PBEsol run on LaZr4C2N3 (R-3m) finished: unit-cell volume (hexagonal axes) = 393.9 Å³, number of formula units Z = 3
r²SCAN+U+rVV10 run on NiCr2O7 (R-3) finished: unit-cell volume (hexagonal axes) = 448.8 Å³, number of atoms in the cell = 30, volume per atom = 14.96 Å³
r²SCAN+D3(BJ) run on Zn2ZrO4 (Imma) finished: unit-cell volume = 328.2 Å³, number of atoms in the cell = 28
r2SCAN run on YZrRuIr (P4mm) finished: unit-cell volume = 74.80 Å³, number of atoms in the cell = 4
MACE-MPA-0 (machine-learned potential) run on MnHfO3 (R-3) finished: unit-cell volume (hexagonal axes) = 384.1 Å³, number of atoms in the cell = 30
r2SCAN run on K2MgGe (Cmcm) finished: unit-cell volume (Z = 4) = 556.3 Å³
r2SCAN run on Ca2Pd4In3 (C2/m) finished: unit-cell volume (18 atoms) = 390.6 Å³, volume per atom = 21.70 Å³
PET-MAD-S 1.6 (machine-learned potential) run on Ag2GaAlS4 (Ama2) finished: unit-cell volume = 690.2 Å³, number of formula units Z = 4
HSE06 run on Y2O3 (R-3c) finished: unit-cell volume (hexagonal axes, Z = 6) = 434.3 Å³
r2SCAN run on Hf3Mo (R-3m) finished: unit-cell volume (hexagonal axes) = 238.8 Å³, number of atoms in the cell = 12
PET-OMat-S (machine-learned potential) run on UFe4Si4 (I4/m) (remark: not the ground state) finished: unit-cell volume = 247.6 Å³, number of formula units Z = 2, volume per atom = 13.75 Å³
r2SCAN run on B2O3 (P63/mcm) finished: unit-cell volume (Z = 2) = 116.6 Å³